crystal; symmetry; functional; result
Ta₂MoO₇; P1; r2SCAN+U+rVV10; theoretical band gap 1.49 eV
Ti₂AgAu; Pmma; r²SCAN; "permittivity at 633 nm (ε1) -6.6; permittivity at 633 nm (ε2) 30"
Ti₂Ni₃Zn₂; R3̄m; r²SCAN; "nearest neighbours (Ni–Zn) 2.40 Å; nearest neighbours (Ti–Ni) 2.41 Å"
Nb₇V; I4/mmm; r²SCAN; theoretical band gap 0.00 eV
SnS2; R-3m; r2SCAN+SOC; "undoped conductivity over relaxation time (a, 900 K) 0.00098 ×10¹⁸ per Ω m s; undoped conductivity over relaxation time (c, 900 K) 0.00038 ×10¹⁸ per Ω m s"
PdNi4Zn5; P4/mmm; PBEsol; resistivity at 300 K 4.4 μΩ cm
CoNi₄Sb₄Te; Cmcm; r²SCAN; "density 8.73 g/cm³; cohesive energy 3.76 eV/atom; states at Fermi level 0.51 per eV per atom"
interface between Sb(0001) and LaOBr(001); -; r2SCAN+rVV10 with HSE06 band edges; electron barrier 1.76 eV